First-principles data

At the PET-OMat-S (machine-learned potential) level, Cd₄HgS₄Te [Imm2, No. 44] (-2% biaxial strain in the (001) plane) shows a minimum optical phonon frequency ω_min at the Γ point (imaginary modes negative) of 26.35 1/cm.
According to r²SCAN, TaP (tantalum phosphide) [I4₁md, No. 109] (-2.4% uniaxial strain along [110]) has a minimum optical phonon frequency ω_min at the Γ point (imaginary modes negative) of 141.9 1/cm.
According to rVV10, Nb₄Se₃S₅ [Cm, No. 8] has a minimum optical phonon frequency ω_min at the Γ point (imaginary modes negative) of 109.0 1/cm.
According to r²SCAN, HgZn₃SeTe₃ [Amm2, No. 38] has a minimum optical phonon frequency ω_min at the Γ point (imaginary modes negative) of 19.70 1/cm, a mean κ_lat (T = 300 K) of 2.060 W/m·K and a mean phonon thermal conductivity κph at 300 K, excluding phonon-isotope scattering of 2.091 W/m·K.
According to PET-MAD-S 1.6 (machine-learned potential), ScHfZr₂N [P4/mmm, No. 123] has a minimum optical phonon frequency ω_min at the Γ point (imaginary modes negative) of 135.9 1/cm.
At the r2SCAN+rVV10 level, PbCdSSe [P6₃mc, No. 186] (at 1 GPa) shows a minimum optical phonon frequency ω_min at the Γ point (imaginary modes negative) of 14.30 1/cm.
According to PET-MAD-S 1.6 (machine-learned potential), Na2LaBiTe4 [P2/m] has a minimum optical phonon frequency ω_min at the Γ point (imaginary modes negative) of 33.22 1/cm.
According to PET-OMAD-S (machine-learned potential), Cu2InAlO4 [P2/m] has a minimum optical phonon frequency ω_min at the Γ point (imaginary modes negative) of 38.47 1/cm.
According to PET-MAD-S 1.6 (machine-learned potential), SrCaCd₂ [Fm3̄m, No. 225] (on the lattice of SrCaAg2) has a minimum optical phonon frequency ω_min at the Γ point (imaginary modes negative) of 75.35 1/cm.
At the GGA-PBEsol level, Al₇As₅Sb₂ [R3m, No. 160] (at 6 GPa) shows a minimum optical phonon frequency ω_min at the Γ point (imaginary modes negative) of 27.66 1/cm.
At the PET-OMat-S (machine-learned potential) level, GaAl₂As₂Bi [Cm, No. 8] shows a minimum optical phonon frequency ω_min at the Γ point (imaginary modes negative) of 56.78 1/cm, a mean κ_lat (T = 300 K) of 12.96 W/m·K and a mean phonon thermal conductivity κph at 300 K, excluding phonon-isotope scattering of 13.03 W/m·K.
According to r2SCAN+D3(BJ), NbBrCl [P3m1, No. 156] (on the lattice of VBrCl) (remark: doubtful: a missing or small moment may come from starting with too little spin, or none) has a minimum optical phonon frequency ω_min at the Γ point (imaginary modes negative) of 165.7 1/cm.
According to GGA-PBEsol, Cu₂InGaS₄ [I4̄, No. 82] (+5.4% shear strain between [001] and [110]) has a minimum optical phonon frequency ω_min at the Γ point (imaginary modes negative) of 75.49 1/cm.
At the rev-vdW-DF2 level, As₂Se₃ (arsenic triselenide) [P3̄m1, No. 164] shows a minimum optical phonon frequency ω_min at the Γ point (imaginary modes negative) of 65.75 1/cm.
According to PET-MAD-S 1.6+D3(BJ) (machine-learned potential), Sc₂CF₂ [R3̄m, No. 166] (+2.25% biaxial strain in the (0001) plane) has a minimum optical phonon frequency ω_min at the Γ point (imaginary modes negative) of 168.5 1/cm.
According to r²SCAN, Li₂PtO₃ (lithium platinate) [C2/m, No. 12] (at 15 GPa) has a minimum optical phonon frequency ω_min at the Γ point (imaginary modes negative) of 168.1 1/cm, a relative permittivity εr (electronic contribution, averaged over directions) of 5.111 and a long-wavelength refractive index n∞ averaged over polarisation directions of 2.261.
According to r²SCAN, Mg2Zr3O8 [C2/m] has a minimum optical phonon frequency ω_min at the Γ point (imaginary modes negative) of 95.76 1/cm, a relative permittivity εr (electronic contribution, averaged over directions) of 3.766 and a long-wavelength refractive index n∞ averaged over polarisation directions of 1.941.
According to r²SCAN, W2TiSi2C5 [R3m] (+2% uniaxial strain along [0001]) has a minimum optical phonon frequency ω_min at the Γ point (imaginary modes negative) of 50.61 1/cm.
According to SevenNet-0 (machine-learned potential), VCo3Al2 [P4/mmm] (on the lattice of ZrCo3Al2) has a minimum optical phonon frequency ω_min at the Γ point (imaginary modes negative) of 82.14 1/cm.
According to GGA-PBEsol, Ba₂Au [P3̄m1, No. 164] has a minimum optical phonon frequency ω_min at the Γ point (imaginary modes negative) of 61.80 1/cm, a phonon-limited basal-plane resistivity at 300 K of 32.63 μΩ-cm, a 300 K lattice-scattering resistivity along c of 31.48 μΩ-cm, an e-ph coupling constant of 0.293 and an electronic mean free path ℓ at 300 K of 8.341 nm.
According to HSE, Pd₄AuSn [C2/m, No. 12] (-0.75% uniaxial strain along [001]) has a minimum optical phonon frequency ω_min at the Γ point (imaginary modes negative) of 94.11 1/cm.
According to MACE-MPA-0 (machine-learned potential), LaPtBN [P4/nmm, No. 129] has a minimum optical phonon frequency ω_min at the Γ point (imaginary modes negative) of 68.75 1/cm.
According to GGA-PBEsol, ZrCu₂Ga [Fm3̄m, No. 225] has a minimum optical phonon frequency ω_min at the Γ point (imaginary modes negative) of 140.0 1/cm, an e-ph coupling constant of 0.481 and an electronic mean free path ℓ at 300 K of 5.646 nm.
At the GGA-PBEsol level, TaAu [P4/nmm] (+1.2% uniaxial strain along [100]) shows a minimum optical phonon frequency ω_min at the Γ point (imaginary modes negative) of 48.13 1/cm.
At the r²SCAN level, Sc2AgGa3 [P3m1] (on the lattice of Sc2CuGa3) shows a minimum optical phonon frequency ω_min at the Γ point (imaginary modes negative) of 117.3 1/cm.
At the r2SCAN+D3(BJ) level, 3R-gallium selenide (-0.8% uniaxial strain along [11-20]) shows a minimum optical phonon frequency ω_min at the Γ point (imaginary modes negative) of 59.27 1/cm.
According to HSE, NbCu₂ [P6/mmm, No. 191] has a minimum optical phonon frequency ω_min at the Γ point (imaginary modes negative) of 106.4 1/cm.
According to GGA-PBEsol, MgTiGa₂ [P4/mmm, No. 123] (+1.6% uniaxial strain along [001]) has a minimum optical phonon frequency ω_min at the Γ point (imaginary modes negative) of 147.6 1/cm.
At the GGA-PBEsol level, V₃Mo₂ [R3̄m, No. 166] shows a minimum optical phonon frequency ω_min at the Γ point (imaginary modes negative) of 207.7 1/cm, a phonon-limited basal-plane resistivity at 300 K of 11.67 μΩ-cm, a 300 K lattice-scattering resistivity along c of 11.46 μΩ-cm, an e-ph coupling constant of 0.370 and an electronic mean free path ℓ at 300 K of 7.275 nm.
According to GGA-PBEsol, SnPbMg₂SeTe₃ [Pm, No. 6] has a minimum optical phonon frequency ω_min at the Γ point (imaginary modes negative) of 31.62 1/cm.
According to PET-OMAD-S (machine-learned potential), Y₂PtSi [Amm2, No. 38] has a minimum optical phonon frequency ω_min at the Γ point (imaginary modes negative) of 104.2 1/cm.
According to HSE, Nb₂NiAl₃ [R3̄m, No. 166] has a minimum optical phonon frequency ω_min at the Γ point (imaginary modes negative) of 134.1 1/cm.